Simulation summary

* Bi3GaO6 (bismuth gallium oxide) (No. 36), negative charge carriers (e⁻): HSE06 + SOC Seebeck coefficient (1e+18 cm⁻³ doping, 600 K) -626 μV K⁻¹, Seebeck coefficient (1e+19 cm⁻³ doping, 600 K) -429 μV K⁻¹, Seebeck coefficient (1e+20 cm⁻³ doping, 600 K) -238 μV K⁻¹, Seebeck coefficient (1e+21 cm⁻³ doping, 600 K) -80 μV K⁻¹
* CaInBr3 (calcium indium bromide) (No. 63), valence-band holes: HSE06 + SOC Seebeck coefficient (1e+18 cm⁻³ doping, 600 K) 646 μV K⁻¹, Seebeck coefficient (1e+19 cm⁻³ doping, 600 K) 449 μV K⁻¹, Seebeck coefficient (1e+20 cm⁻³ doping, 600 K) 257 μV K⁻¹, Seebeck coefficient (1e+21 cm⁻³ doping, 600 K) 99 μV K⁻¹
* GaAlO3 (gallium aluminum oxide) (No. 155), valence-band holes: HSE06 + SOC Seebeck coefficient (1e+18 cm⁻³ doping, 600 K) 825 μV K⁻¹, Seebeck coefficient (1e+19 cm⁻³ doping, 600 K) 627 μV K⁻¹, Seebeck coefficient (1e+20 cm⁻³ doping, 600 K) 430 μV K⁻¹, Seebeck coefficient (1e+21 cm⁻³ doping, 600 K) 238 μV K⁻¹
* Al2Sr2SiO7 (No. 4), negative charge carriers (e⁻): HSE06 + SOC Seebeck coefficient (1e+18 cm⁻³ doping, 600 K) -476 μV K⁻¹, Seebeck coefficient (1e+19 cm⁻³ doping, 600 K) -281 μV K⁻¹, Seebeck coefficient (1e+20 cm⁻³ doping, 600 K) -112 μV K⁻¹
* In4CdSb4Se (No. 160), negative charge carriers (e⁻): r²SCAN + SOC (remark: The undoped crystal's own electrons and holes change the coefficient by 10 μV/K or more up to 10¹⁸ per cm³ at 300 K, up to 10¹⁸ at 600 K and up to 10¹⁹ at 900 K, and the second set's often at heavier doping and lower temperature too. Those values hang on the gap, and on giving electrons and holes the same relaxation time. r2SCAN can close a real gap. HSE06 gives these bands a gap of 0.09 eV) Seebeck coefficient (1e+18 cm⁻³ doping, 600 K) -63 μV K⁻¹, Seebeck coefficient (1e+19 cm⁻³ doping, 600 K) -84 μV K⁻¹
* alpha-V2Mg2O7, valence-band holes: HSE06 + SOC (remark: The holes are so heavy that they may hop rather than move in bands, which the calculation assumes) Seebeck coefficient (1e+18 cm⁻³ doping, 600 K) 770 μV K⁻¹, Seebeck coefficient (1e+19 cm⁻³ doping, 600 K) 572 μV K⁻¹, Seebeck coefficient (1e+20 cm⁻³ doping, 600 K) 374 μV K⁻¹, Seebeck coefficient (1e+21 cm⁻³ doping, 600 K) 179 μV K⁻¹
* Pt2Sc2O7 (Fd-3m), electrons: r²SCAN + SOC Seebeck coefficient (1e+18 cm⁻³ doping, 600 K) -650 μV K⁻¹, Seebeck coefficient (1e+19 cm⁻³ doping, 600 K) -452 μV K⁻¹, Seebeck coefficient (1e+20 cm⁻³ doping, 600 K) -258 μV K⁻¹, Seebeck coefficient (1e+21 cm⁻³ doping, 600 K) -93 μV K⁻¹
* SnHPO3 (No. 9), valence-band holes: HSE06 + SOC Seebeck coefficient (1e+18 cm⁻³ doping, 600 K) 650 μV K⁻¹, Seebeck coefficient (1e+19 cm⁻³ doping, 600 K) 452 μV K⁻¹, Seebeck coefficient (1e+20 cm⁻³ doping, 600 K) 257 μV K⁻¹, Seebeck coefficient (1e+21 cm⁻³ doping, 600 K) 92 μV K⁻¹
* CaYCuTe3 (calcium yttrium copper telluride) (No. 11), valence-band holes: r²SCAN + SOC (remark: The undoped crystal's own electrons and holes change the coefficient by 10 μV/K or more up to 10¹⁸ per cm³ at 600 K and up to 10¹⁹ at 900 K, and the second set's often at heavier doping and lower temperature too. Those values, of which some even have their sign reversed, hang on the gap, and on giving electrons and holes the same relaxation time. r2SCAN usually makes a gap too narrow. HSE06 gives these bands a gap of 0.92 eV) Seebeck coefficient (1e+18 cm⁻³ doping, 600 K) 356 μV K⁻¹, Seebeck coefficient (1e+19 cm⁻³ doping, 600 K) 381 μV K⁻¹, Seebeck coefficient (1e+20 cm⁻³ doping, 600 K) 198 μV K⁻¹, Seebeck coefficient (1e+21 cm⁻³ doping, 600 K) 48 μV K⁻¹
* Sr2Zr3O8 (strontium zirconium oxide) (No. 12), valence-band holes: HSE06 + SOC Seebeck coefficient (1e+18 cm⁻³ doping, 600 K) 787 μV K⁻¹, Seebeck coefficient (1e+19 cm⁻³ doping, 600 K) 589 μV K⁻¹, Seebeck coefficient (1e+20 cm⁻³ doping, 600 K) 392 μV K⁻¹, Seebeck coefficient (1e+21 cm⁻³ doping, 600 K) 202 μV K⁻¹
* Y2MoO6 (C2/c), holes: r²SCAN + SOC Seebeck coefficient (1e+18 cm⁻³ doping, 600 K) 687 μV K⁻¹, Seebeck coefficient (1e+19 cm⁻³ doping, 600 K) 489 μV K⁻¹, Seebeck coefficient (1e+20 cm⁻³ doping, 600 K) 288 μV K⁻¹, Seebeck coefficient (1e+21 cm⁻³ doping, 600 K) 76 μV K⁻¹
* rhombohedral LaOF, negative charge carriers (e⁻): r²SCAN + SOC Seebeck coefficient (1e+18 cm⁻³ doping, 600 K) -735 μV K⁻¹, Seebeck coefficient (1e+19 cm⁻³ doping, 600 K) -537 μV K⁻¹, Seebeck coefficient (1e+20 cm⁻³ doping, 600 K) -338 μV K⁻¹, Seebeck coefficient (1e+21 cm⁻³ doping, 600 K) -142 μV K⁻¹
* ordered In0.875Al0.125Sb (No. 216), negative charge carriers (e⁻): r²SCAN + SOC (remark: The undoped crystal's own electrons and holes change the coefficient by 10 μV/K or more up to 10¹⁸ per cm³ at 600 K and up to 10¹⁸ at 900 K, and the second set's often at heavier doping and lower temperature too. Those values hang on the gap, and on giving electrons and holes the same relaxation time. r2SCAN usually makes a gap too narrow. HSE06 gives these bands a gap of 0.38 eV) Seebeck coefficient (1e+18 cm⁻³ doping, 600 K) -119 μV K⁻¹, Seebeck coefficient (1e+19 cm⁻³ doping, 600 K) -86 μV K⁻¹
* KSb4F13 (No. 87), negative charge carriers (e⁻): HSE06 + SOC Seebeck coefficient (1e+18 cm⁻³ doping, 600 K) -701 μV K⁻¹, Seebeck coefficient (1e+19 cm⁻³ doping, 600 K) -502 μV K⁻¹, Seebeck coefficient (1e+20 cm⁻³ doping, 600 K) -306 μV K⁻¹, Seebeck coefficient (1e+21 cm⁻³ doping, 600 K) -118 μV K⁻¹
* 2H-ScCuO2, valence-band holes: r²SCAN + SOC Seebeck coefficient (1e+18 cm⁻³ doping, 600 K) 872 μV K⁻¹, Seebeck coefficient (1e+19 cm⁻³ doping, 600 K) 674 μV K⁻¹, Seebeck coefficient (1e+20 cm⁻³ doping, 600 K) 475 μV K⁻¹, Seebeck coefficient (1e+21 cm⁻³ doping, 600 K) 275 μV K⁻¹
* chopinite Mg3P2O8 (No. 14), valence-band holes: r²SCAN + SOC (remark: The holes are so heavy that they may hop rather than move in bands, which the calculation assumes) Seebeck coefficient (1e+18 cm⁻³ doping, 600 K) 834 μV K⁻¹, Seebeck coefficient (1e+19 cm⁻³ doping, 600 K) 636 μV K⁻¹, Seebeck coefficient (1e+20 cm⁻³ doping, 600 K) 437 μV K⁻¹, Seebeck coefficient (1e+21 cm⁻³ doping, 600 K) 236 μV K⁻¹
* ZnTa2N4 (Fd-3m), holes: HSE06 + SOC Seebeck coefficient (1e+18 cm⁻³ doping, 600 K) 614 μV K⁻¹, Seebeck coefficient (1e+19 cm⁻³ doping, 600 K) 418 μV K⁻¹, Seebeck coefficient (1e+20 cm⁻³ doping, 600 K) 242 μV K⁻¹, Seebeck coefficient (1e+21 cm⁻³ doping, 600 K) 128 μV K⁻¹
* double perovskite TaInSr2O6, valence-band holes: HSE06 + SOC Seebeck coefficient (1e+18 cm⁻³ doping, 600 K) 825 μV K⁻¹, Seebeck coefficient (1e+19 cm⁻³ doping, 600 K) 627 μV K⁻¹, Seebeck coefficient (1e+20 cm⁻³ doping, 600 K) 429 μV K⁻¹, Seebeck coefficient (1e+21 cm⁻³ doping, 600 K) 233 μV K⁻¹
* CdCu2SiTeS3 (No. 8), negative charge carriers (e⁻): HSE06 + SOC Seebeck coefficient (1e+18 cm⁻³ doping, 600 K) -395 μV K⁻¹, Seebeck coefficient (1e+19 cm⁻³ doping, 600 K) -209 μV K⁻¹, Seebeck coefficient (1e+20 cm⁻³ doping, 600 K) -88 μV K⁻¹
* TiSrSiO5 (No. 15), valence-band holes: HSE06 + SOC Seebeck coefficient (1e+18 cm⁻³ doping, 600 K) 802 μV K⁻¹, Seebeck coefficient (1e+19 cm⁻³ doping, 600 K) 604 μV K⁻¹, Seebeck coefficient (1e+20 cm⁻³ doping, 600 K) 406 μV K⁻¹, Seebeck coefficient (1e+21 cm⁻³ doping, 600 K) 216 μV K⁻¹
* Na3Al(HPO4)(PO4)(OH) (C2/m), electrons: r²SCAN + SOC Seebeck coefficient (1e+18 cm⁻³ doping, 600 K) -501 μV K⁻¹, Seebeck coefficient (1e+19 cm⁻³ doping, 600 K) -305 μV K⁻¹, Seebeck coefficient (1e+20 cm⁻³ doping, 600 K) -129 μV K⁻¹
* TbO(OH) (P21/m), electrons: HSE06 Seebeck coefficient (1e+18 cm⁻³ doping, 600 K) -483 μV K⁻¹, Seebeck coefficient (1e+19 cm⁻³ doping, 600 K) -288 μV K⁻¹, Seebeck coefficient (1e+20 cm⁻³ doping, 600 K) -117 μV K⁻¹
* TlPrTe2 (R-3m), holes: r²SCAN + SOC (remark: The undoped crystal's own electrons and holes change the coefficient by 10 μV/K or more up to 10¹⁸ per cm³ at 900 K, and the second set's often at heavier doping and lower temperature too. Those values hang on the gap, and on giving electrons and holes the same relaxation time. r2SCAN usually makes a gap too narrow. In the DFT code and without spin-orbit coupling, HSE06 gives these bands a gap of 0.95 eV) Seebeck coefficient (1e+18 cm⁻³ doping, 600 K) 382 μV K⁻¹, Seebeck coefficient (1e+19 cm⁻³ doping, 600 K) 198 μV K⁻¹, Seebeck coefficient (1e+20 cm⁻³ doping, 600 K) 72 μV K⁻¹
* chalcopyrite InLiTe2, negative charge carriers (e⁻): r²SCAN + SOC Seebeck coefficient (1e+18 cm⁻³ doping, 600 K) -540 μV K⁻¹, Seebeck coefficient (1e+19 cm⁻³ doping, 600 K) -352 μV K⁻¹, Seebeck coefficient (1e+20 cm⁻³ doping, 600 K) -209 μV K⁻¹, Seebeck coefficient (1e+21 cm⁻³ doping, 600 K) -109 μV K⁻¹
* AgAuTe (silver gold telluride) (No. 12), valence-band holes: HSE06 + SOC Seebeck coefficient (1e+18 cm⁻³ doping, 600 K) 11 μV K⁻¹, Seebeck coefficient (1e+19 cm⁻³ doping, 600 K) 11 μV K⁻¹, Seebeck coefficient (1e+20 cm⁻³ doping, 600 K) 13 μV K⁻¹, Seebeck coefficient (1e+21 cm⁻³ doping, 600 K) 27 μV K⁻¹
* BeCu2SiTe4 (No. 121), negative charge carriers (e⁻): HSE06 + SOC Seebeck coefficient (1e+18 cm⁻³ doping, 600 K) -487 μV K⁻¹, Seebeck coefficient (1e+19 cm⁻³ doping, 600 K) -295 μV K⁻¹, Seebeck coefficient (1e+20 cm⁻³ doping, 600 K) -134 μV K⁻¹, Seebeck coefficient (1e+21 cm⁻³ doping, 600 K) -84 μV K⁻¹
* AgCuAl2Te4 (silver copper aluminum telluride) (No. 82), negative charge carriers (e⁻): r²SCAN + SOC Seebeck coefficient (1e+18 cm⁻³ doping, 600 K) -395 μV K⁻¹, Seebeck coefficient (1e+19 cm⁻³ doping, 600 K) -227 μV K⁻¹, Seebeck coefficient (1e+20 cm⁻³ doping, 600 K) -147 μV K⁻¹, Seebeck coefficient (1e+21 cm⁻³ doping, 600 K) -96 μV K⁻¹
* SrAuScSe3 (strontium gold scandium selenide) (No. 11), valence-band holes: r²SCAN + SOC (remark: The undoped crystal's own electrons and holes change the coefficient by 10 μV/K or more up to 10¹⁹ per cm³ at 300 K, up to 10²⁰ at 600 K and up to 10²⁰ at 900 K, and the second set's often at heavier doping and lower temperature too. Those values, of which some even have their sign reversed, hang on the gap, and on giving electrons and holes the same relaxation time. r2SCAN usually makes a gap too narrow. HSE06 gives these bands a gap of 0.50 eV) Seebeck coefficient (1e+18 cm⁻³ doping, 600 K) -7 μV K⁻¹, Seebeck coefficient (1e+19 cm⁻³ doping, 600 K) 29 μV K⁻¹, Seebeck coefficient (1e+20 cm⁻³ doping, 600 K) 134 μV K⁻¹, Seebeck coefficient (1e+21 cm⁻³ doping, 600 K) 27 μV K⁻¹
* CuTaO3 (copper tantalum oxide) (No. 12), valence-band holes: r²SCAN + SOC (remark: The undoped crystal's own electrons and holes change the coefficient by 10 μV/K or more up to 10¹⁸ per cm³ at 900 K, and the second set's often at heavier doping and lower temperature too. Those values hang on the gap, and on giving electrons and holes the same relaxation time. r2SCAN usually makes a gap too narrow. HSE06 gives these bands a gap of 2.84 eV; The holes are so heavy that they may hop rather than move in bands, which the calculation assumes) Seebeck coefficient (1e+18 cm⁻³ doping, 600 K) 839 μV K⁻¹, Seebeck coefficient (1e+19 cm⁻³ doping, 600 K) 641 μV K⁻¹, Seebeck coefficient (1e+20 cm⁻³ doping, 600 K) 442 μV K⁻¹, Seebeck coefficient (1e+21 cm⁻³ doping, 600 K) 242 μV K⁻¹
* KInBr3 (P-3), holes: HSE06 + SOC Seebeck coefficient (1e+18 cm⁻³ doping, 600 K) 684 μV K⁻¹, Seebeck coefficient (1e+19 cm⁻³ doping, 600 K) 485 μV K⁻¹, Seebeck coefficient (1e+20 cm⁻³ doping, 600 K) 288 μV K⁻¹, Seebeck coefficient (1e+21 cm⁻³ doping, 600 K) 95 μV K⁻¹
* LiTbGe (lithium terbium germanide) (No. 189), negative charge carriers (e⁻): HSE06 Seebeck coefficient (1e+18 cm⁻³ doping, 600 K) -35 μV K⁻¹, Seebeck coefficient (1e+19 cm⁻³ doping, 600 K) -40 μV K⁻¹, Seebeck coefficient (1e+20 cm⁻³ doping, 600 K) -63 μV K⁻¹, Seebeck coefficient (1e+21 cm⁻³ doping, 600 K) -21 μV K⁻¹
* CeAsO4F (No. 62), valence-band holes: r²SCAN + SOC Seebeck coefficient (1e+18 cm⁻³ doping, 600 K) 739 μV K⁻¹, Seebeck coefficient (1e+19 cm⁻³ doping, 600 K) 540 μV K⁻¹, Seebeck coefficient (1e+20 cm⁻³ doping, 600 K) 344 μV K⁻¹, Seebeck coefficient (1e+21 cm⁻³ doping, 600 K) 161 μV K⁻¹